Simulation summary

formula & symmetry & method & result \\
\hline
SrZn7O8 & P3m1 & DFT-r2SCAN & volume of the unit cell 205.1 Å³; number of atoms in the cell 16 \\
trigonal PbSiP$_2$ & P3m1 & DFT-PBEsol & volume of the unit cell (4 atoms) 104.6 Å³; volume per atom 26.14 Å³ \\
orthorhombic Ca$_3$Sb$_4$ & Fdd2 & r2SCAN+rVV10 & volume of the unit cell (Z = 8) 1658 Å³ \\
trigonal Cs$_3$AgMoWO$_8$ & P3m1 & AM05 & volume of the unit cell 280.1 Å³; number of formula units Z 1 \\